formula	symmetry	system	functional	static dielectric constant ε_s (AMSET input)	effective PO phonon energy ħω_PO [meV]
CaSnN2	R-3m	temperature: 300, carriers: holes, doping: 19	phonons at Γ and the response to a field (r²SCAN+rVV10)	20.3	75
Bi2Br7Cs	P-1	-	phonons at Γ and the response to a field (r²SCAN+rVV10)	11.4	17
Cl6CsNb	R-3	temperature: 300, bands: hse06, carriers: holes, doping: 19	phonons at Γ and the response to a field (r²SCAN+rVV10)	7.3	22